{"formula": "Na₂BaU₂O₇", "sg": "#139", "xc": "HSE06", "maximum absolute site-projected moment within U spheres [μB]": 0.84}
{"formula": "Sr₂O(CN₂)", "sg": "#166", "case": "nitrogen vacancy defect", "xc": "DD-RSH-CAM", "remark": "further charges may be stable", "(+/0) level relative to the valence band maximum [eV]": 5.10, "(+/0) level's depth below the conduction band minimum [eV]": 1.29, "(0/-) level relative to the valence band maximum [eV]": 5.67, "(0/-) level's depth below the conduction band minimum [eV]": 0.72, "(-/3-) level relative to the valence band maximum [eV]": 6.17, "(-/3-) level's depth below the conduction band minimum [eV]": 0.22}
{"formula": "RuSbS", "sg": "#14", "xc": "r2SCAN", "phonon cut-off frequency ν_max [cm⁻¹]": 411, "highest zone-center longitudinal optical phonon frequency [cm⁻¹]": 411, "average phonon frequency ⟨ω⟩ [cm⁻¹]": 229, "TD derived from the average phonon frequency [K]": 440, "width of the widest forbidden frequency range between phonon bands [cm⁻¹]": 23, "zero-point energy [meV per atom]": 42.7}
{"formula": "Aurivillius-phase SrBi2Ta2O9", "sg": "Cmc21", "case": "F on O's site, site 4a at 0 0.21 0.48, in the growth that favours it most", "xc": "r²SCAN with HSE06 band edges", "remark": "further charges may be stable", "formation energy at the VBM for charge state +1 [eV]": -2.49, "formation energy at the VBM for charge state 0 [eV]": 1.26}
{"formula": "Zr2AlSi2", "sg": "C2/c", "xc": "r2SCAN", "mean Bader effective charge QB of Zr [e]": 1.30, "mean Bader effective charge QB of Al [e]": 1.02, "mean Bader effective charge QB of Si [e]": -1.81}
{"formula": "Mn3(PO4)2", "sg": "P21/c", "case": "(10-2) surface, ending in O over MnO", "xc": "r²SCAN+U", "atom-projected moment m of the Mn atoms closest to the surface [μB]": 4.15}
{"formula": "CSi3", "sg": "R3m", "xc": "HSE06", "near-Fermi-level density of states (DOS, window half-width ≈ 0.2 eV) [states/eV per atom]": 0.107}
{"formula": "perovskite SrGeO₃", "xc": "r2SCAN", "average Sr vibrational frequency ωav [cm⁻¹]": 155, "average Ge vibrational frequency ωav [cm⁻¹]": 273, "average O vibrational frequency ωav [cm⁻¹]": 411}
{"formula": "Ca8P5Cl", "sg": "I-4", "xc": "r2SCAN", "me* (∥ ab) [m_e]": 2.7, "effective mass of electrons along the crystallographic c axis [m_e]": 0.58}
{"formula": "orthorhombic SiS₂", "experimental value": "cohesive energy = 4.21 eV per atom (heats of formation), density = 2.04 g/cm³ (orthorhombic)", "xc": "r²SCAN+rVV10", "E_above_hull [meV per atom]": 7, "cohesive energy per atom [eV per atom]": 4.40, "density [g/cm3]": 2.10}
{"formula": "half-Heusler NbRuSb", "sg": "#216", "case": "electron transport", "xc": "r²SCAN with spin–orbit coupling", "remark": "The undoped crystal's own electrons and holes change the coefficient by 10 μV/K or more up to 10¹⁸ per cm³ at 600 K and up to 10¹⁹ at 900 K, and the second set's often at heavier doping and lower temperature too. Those values hang on the gap, and on giving electrons and holes the same relaxation time. HSE06 gives these bands a gap of 1.00 eV", "Seebeck coefficient (1e+18 cm⁻³ doping, 600 K) [uV/K]": -418, "Seebeck coefficient (1e+19 cm⁻³ doping, 600 K) [uV/K]": -338, "Seebeck coefficient (1e+20 cm⁻³ doping, 600 K) [uV/K]": -159, "Seebeck coefficient (1e+21 cm⁻³ doping, 600 K) [uV/K]": -69}
{"formula": "Li₂Zr₃N₄", "sg": "#166", "xc": "r2SCAN", "width of the transparency window above the lowest plasmon [eV]": 0.24, "width of the photon-energy interval showing hyperbolic behaviour [eV]": 0.96, "chroma C*": 50, "CIELAB lightness": 85, "CIELAB red–green component": 10, "color coordinate b*": 49}
{"formula": "TaNb3C2P2", "sg": "P3m1", "xc": "r2SCAN", "remark": "without LO-TO splitting", "maximum zone-center phonon frequency (no LO-TO splitting) [cm⁻¹]": 610}
{"formula": "In₄Al₂P₅As", "sg": "#156", "xc": "TPSS", "computed direct gap Eg,dir [eV]": 0.926}
{"formula": "Al₀.₉₂₃B₀.₀₇₇P", "sg": "#216", "case": "random substitutional alloy", "xc": "HSE06", "energy gap Eg from the VBM to the CB valley at k ≈ (0.83, 0, 0) [eV]": 2.35}
{"formula": "Ta₂Rh₄Zn₃", "sg": "#12", "xc": "r2SCAN", "ρλ product along the least favorable axis [×10⁻¹⁶ Ω m²]": 32.7}
{"formula": "cubic InP", "sg": "#216", "case": "sulfur atom occupying a phosphorus lattice site complexed with a magnesium atom occupying an indium lattice site", "xc": "HSE06", "magnetic moment (q = 0) [μB]": 0}
{"formula": "Mn₂Fe₇Si₃", "sg": "#2", "xc": "r2SCAN", "volume [Å3/atom]": 11.8}
{"formula": "Ba₂YBiO₆", "sg": "#12", "xc": "r2SCAN", "average Bader volume of Ba [Å^3]": 23.5, "average Bader volume of Y [Å^3]": 11.9, "average Bader volume of Bi [Å^3]": 12.1, "average Bader volume of O [Å^3]": 14.6}
{"formula": "C₁₅H₁₈Cl₂O", "sg": "#5", "xc": "r²SCAN+rVV10", "E_above_hull [meV per atom]": 156, "cohesive energy per atom [eV per atom]": 4.67, "density [g/cm3]": 1.38}
{"formula": "PtIn6Ge2O9", "sg": "Fm-3m", "case": "at 300 K", "xc": "r2SCAN", "lattice contribution to the thermal conductivity [W m-1 K-1]": 2.0, "isotopically pure lattice thermal conductivity [W m-1 K-1]": 2.0, "lattice thermal conductivity of a polycrystal with 100 nm grains [W m-1 K-1]": 1.6, "lattice thermal diffusivity [mm²/s]": 0.83, "volumetric heat capacity at constant volume [MJ/(m³ K)]": 2.37, "anharmonic phonon linewidth as a percentage of phonon frequency (weighted by heat capacity)": 5.2}
{"formula": "Al₅O₃N₃", "sg": "#25", "xc": "r2SCAN", "average Al vibrational frequency ωav [cm⁻¹]": 450, "average O vibrational frequency ωav [cm⁻¹]": 505, "average N vibrational frequency ωav [cm⁻¹]": 632}
{"formula": "C18H12N4", "sg": "P-1", "case": "at 1 GPa", "xc": "SCC-DFTB+LJ (tight binding)", "remark": "doubtful", "directionally averaged hole effective mass (harmonic mean) [m_e]": 2.113}
{"formula": "KYMgCdSeS₃", "sg": "#160", "xc": "HSE06", "computed direct band gap [eV]": 2.92, "computed Eg^SOC [eV]": 2.75}
{"formula": "KLi3PbO4", "sg": "P-1", "case": "(010) surface, ending in K over O, from the bulk band edges", "xc": "r2SCAN", "valence band maximum below the vacuum level [eV]": 4.51}
{"formula": "Sr2AgAu3Al4", "sg": "P-4m2", "xc": "r2SCAN", "width of the hyperbolic region [eV]": 0.00, "average interband dielectric loss factor ε″ over the 800–2500 nm band": 42}
{"formula": "SrAuAs", "sg": "#187", "xc": "HSE06", "volume [Å3/atom]": 24.9}
{"formula": "spinel CdRh₂O₄", "xc": "r2SCAN", "dominant Raman mode frequency [cm⁻¹]": 478, "percentage share of the strongest Raman line in the spectrum's area": 53, "absolute Raman scattering efficiency of the strongest line [×10⁻⁹ per cm per sr]": 1200, "combined scattering efficiency of all Raman-active modes [×10⁻⁹ per cm per sr]": 2200, "mean optical dielectric constant": 7.50}
{"formula": "PtNi3Se6", "sg": "R3", "xc": "PBEsol", "minimum optical phonon frequency ω_min at the Γ point (imaginary modes negative) [cm⁻¹]": 96.90}
{"formula": "YF₃", "sg": "#63", "xc": "r2SCAN", "density-of-states mass of conduction electrons [m_e]": 1.6, "Nc at 300 K [per cm³]": 5e+19, "energy of the next conduction band above the lowest one [eV]": 0.49, "mh* [m_e]": 4.6, "hole DOS mass mdh [m_e]": 6.9, "valence band effective density of states Nv at 300 K [per cm³]": 4.5e+20}
{"formula": "Y₂ZnGe₂", "sg": "#12", "xc": "r2SCAN", "DOS at EF [per eV per atom]": 0.33}
{"formula": "Ta₈CoSi₃", "sg": "#89", "xc": "r2SCAN", "K0 [GPa]": 226}